DFT (r2SCAN) gives ZrRh₅Si in P4/mmm (remark: metallic, and in good metals electrons carry most of the heat) a bulk over shear modulus of 2.23, a longitudinal sound speed of 5.97 km/s, a transverse sound speed of 3.17 km/s, a mean sound speed of 3.54 km/s, a Debye temperature of 428 K and a minimum lattice thermal conductivity of 1.1 W/(m K).

DFT (r2SCAN) predicts that CaMg₂Ag₂ in I4/mmm (remark: metallic, and in good metals electrons carry most of the heat) has a bulk over shear modulus of 4.23, a longitudinal sound speed of 3.79 km/s, a transverse sound speed of 1.61 km/s, a mean sound speed of 1.82 km/s, a Debye temperature of 190 K and a minimum lattice thermal conductivity of 0.48 W/(m K).

DFT (r2SCAN) predicts that YNi₃Al₂ in P6/mmm has a bulk over shear modulus of 1.90, a longitudinal sound speed of 6.22 km/s, a transverse sound speed of 3.45 km/s, a mean sound speed of 3.85 km/s, a Debye temperature of 467 K and a minimum lattice thermal conductivity of 1.2 W/(m K).

DFT (r2SCAN) gives Sc₃Pd₁₂Al in P4/mmm (remark: metallic, and in good metals electrons carry most of the heat) a bulk over shear modulus of 2.89, a longitudinal sound speed of 4.97 km/s, a transverse sound speed of 2.42 km/s, a mean sound speed of 2.72 km/s, a Debye temperature of 326 K and a minimum lattice thermal conductivity of 0.88 W/(m K).

DFT (r2SCAN) predicts that Co₅MnS₈ in F4̄3m has a bulk over shear modulus of 1.87, a longitudinal sound speed of 6.26 km/s, a transverse sound speed of 3.50 km/s, a mean sound speed of 3.89 km/s, a Debye temperature of 464 K and a minimum lattice thermal conductivity of 1.2 W/(m K).

r²SCAN+U gives Co4B6O13 in I-43m a bulk over shear modulus of 2.10, a longitudinal sound speed of 8.95 km/s, a transverse sound speed of 4.83 km/s, a mean sound speed of 5.39 km/s, a Debye temperature of 768 K and a minimum lattice thermal conductivity of 2.4 W/(m K).

r²SCAN+rVV10 predicts that CsHBrCl in Ima2 has a bulk over shear modulus of 2.90, a longitudinal sound speed of 2.44 km/s, a transverse sound speed of 1.19 km/s, a mean sound speed of 1.33 km/s, a Debye temperature of 126 K and a minimum lattice thermal conductivity of 0.27 W/(m K).

DFT (r2SCAN) gives Y₃Mg₅ in Cmmm (remark: metallic, and in good metals electrons carry most of the heat) a bulk over shear modulus of 1.56, a longitudinal sound speed of 5.09 km/s, a transverse sound speed of 2.99 km/s, a mean sound speed of 3.31 km/s, a Debye temperature of 331 K and a minimum lattice thermal conductivity of 0.69 W/(m K).

DFT (r2SCAN) gives Mg₅TiIn₂ in Amm2 (remark: metallic, and in good metals electrons carry most of the heat) a bulk over shear modulus of 1.82, a longitudinal sound speed of 4.82 km/s, a transverse sound speed of 2.72 km/s, a mean sound speed of 3.02 km/s, a Debye temperature of 325 K and a minimum lattice thermal conductivity of 0.75 W/(m K).

DFT (r2SCAN) predicts that Y₅Sc₄Ga₄ in I4/m (remark: metallic, and in good metals electrons carry most of the heat) has a bulk over shear modulus of 2.60, a longitudinal sound speed of 4.35 km/s, a transverse sound speed of 2.20 km/s, a mean sound speed of 2.46 km/s, a Debye temperature of 252 K and a minimum lattice thermal conductivity of 0.58 W/(m K).

DFT (r2SCAN) predicts that L12 CrPd3 in Pm-3m (remark: metallic, and in good metals electrons carry most of the heat) has a bulk over shear modulus of 2.96, a longitudinal sound speed of 4.85 km/s, a transverse sound speed of 2.34 km/s, a mean sound speed of 2.63 km/s, a Debye temperature of 319 K and a minimum lattice thermal conductivity of 0.88 W/(m K).

DFT (r2SCAN) predicts that Ta₂Ru₆C in Fm3̄m (remark: metallic, and in good metals electrons carry most of the heat) has a bulk over shear modulus of 1.86, a longitudinal sound speed of 6.32 km/s, a transverse sound speed of 3.54 km/s, a mean sound speed of 3.94 km/s, a Debye temperature of 492 K and a minimum lattice thermal conductivity of 1.3 W/(m K).